{"formula": "Ba3HgTa2O9", "sg": "P-3c1", "xc": "r2SCANh", "cell volume (Z = 2) [Å³]": 442.2}
{"formula": "ZnWO4", "sg": "P2/c", "xc": "HSEsol", "volume of the conventional unit cell [Å³]": 128.6, "number of formula units Z": 2}